First-principles data

When tetragonal silver cadmium vanadium telluride (Ag2CdVTe4) (space group I-42m) is calculated with HISS (remark: doubtful: it relaxed to a cell whose proportions differ from the given one's by over 8%; another spin order may be lower), the net magnetic moment is 1.00 μB per formula unit. We ran r2SCAN+rVV10 on orthorhombic Mn$_{2}$SeS (space group #36) and found that its net magnetic moment is 0.00 μB per formula unit. When monoclinic TcW$_{18}$Zn$_{17}$N$_{36}$ (space group #8) is calculated with r²SCAN (remark: the magnetic order is undecided), the net magnetic moment is 1.00 μB per formula unit. We ran r²SCAN on monoclinic Sc$_{3}$SrAs$_{3}$ (space group #11) (remark: the magnetic order is undecided) and found that its net magnetic moment is 0.86 μB per formula unit. We ran revTPSS on orthorhombic VSTe (space group #24) (remark: another spin order may be lower) and found that its net magnetic moment is 1.00 μB per formula unit. We ran PBEsol on Li2MgTi3O8 (space group P4332) and found that its net magnetic moment is 0.00 μB per formula unit. When tetragonal Ni$_{3}$PdPt$_{3}$Fe$_{7}$ (space group #99) is calculated with PBEsol (remark: another spin order may be lower), the net magnetic moment is 22.55 μB per formula unit. We ran PBE0 on orthorhombic EuLiPSe$_{4}$ (space group #40) (remark: in its own antiferromagnetic order) and found that its net magnetic moment is 0.00 μB per formula unit. When monoclinic SnP$_{2}$S$_{6}$ (space group #9) is calculated with r2SCAN+rVV10, the net magnetic moment is 0.00 μB per formula unit. We ran PBEsol on tetragonal CdPt$_{4}$KB$_{2}$ (space group #121) and found that its net magnetic moment is 0.00 μB per formula unit. We ran r²SCAN on orthorhombic SnCo$_{2}$U$_{2}$ (space group #55) and found that its net magnetic moment is 3.29 μB per formula unit. We ran r2SCAN+rVV10 on tetragonal Ti$_{3}$Ba$_{4}$O$_{10}$ (space group #139) and found that its net magnetic moment is 0.00 μB per formula unit. When Heusler PbPd$_{2}$Ho is calculated with r²SCAN (remark: 4f moments left out), the net magnetic moment is 0.00 μB per formula unit. When schreibersite (Fe$_{3}$P) is calculated with PBE+U (remark: in its own antiferromagnetic order), the net magnetic moment is 0.00 μB per formula unit. We ran r2SCAN+rVV10 on orthorhombic GeSe (space group #63) and found that its net magnetic moment is 0.00 μB per formula unit. When hexagonal Co$_{5}$Ge$_{3}$C (space group #193) is calculated with PBE, the net magnetic moment is 0.00 μB per formula unit. When L12 MnNi$_{3}$ (space group #221) is calculated with HSE06, the net magnetic moment is 5.76 μB per formula unit. We ran r²SCAN on monoclinic Co$_{13}$Fe$_{2}$ (space group #12) and found that its net magnetic moment is 30.61 μB per formula unit. We ran LDA on Sr2IrO4 (space group I4/mmm) and found that its net magnetic moment is 0.00 μB per formula unit. When tetragonal MnMgGe (space group #129) is calculated with r²SCAN, the net magnetic moment is 0.00 μB per formula unit. When tetragonal Ru$_{3}$CrLa$_{2}$P$_{4}$ (space group #115) is calculated with WC (remark: another spin order may be lower), the net magnetic moment is 2.42 μB per formula unit. When YCu4Zn8 (space group I4/mmm) is calculated with r²SCAN, the net magnetic moment is 0.00 μB per formula unit. When orthorhombic AlPtCa (space group #62) is calculated with r²SCAN, the net magnetic moment is 0.00 μB per formula unit. When triclinic C$_{14}$H$_{26}$Cu$_{2}$N$_{4}$O$_{10}$ (space group #2) is calculated with r2SCAN+rVV10, the net magnetic moment is 1.00 μB per formula unit. We ran r²SCAN on trigonal Re$_{3}$ON (space group #164) and found that its net magnetic moment is 0.00 μB per formula unit. We ran optB86b-vdW on orthorhombic Cr$_{7}$C$_{3}$ (space group #62) and found that its net magnetic moment is 0.00 μB per formula unit. When HoPt2Si (space group Pnma) is calculated with PBE (remark: 4f moments left out), the net magnetic moment is 0.00 μB per formula unit. When monoclinic PbMnS$_{2}$ (space group #12) is calculated with LDA, the net magnetic moment is 0.00 μB per formula unit. We ran r²SCAN on triclinic Zn$_{7}$RhO$_{16}$ (space group #2) (remark: the magnetic order is undecided) and found that its net magnetic moment is 1.00 μB per formula unit. When trigonal ReN (space group #164) is calculated with r²SCAN, the net magnetic moment is 0.00 μB per formula unit. When monoclinic VMgSi$_{2}$O$_{6}$ (space group #15) is calculated with BEEF-vdW, the net magnetic moment is 0.00 μB per formula unit. We ran r²SCAN on trigonal NpAlAcO$_{6}$ (space group #149) and found that its net magnetic moment is 1.00 μB per formula unit.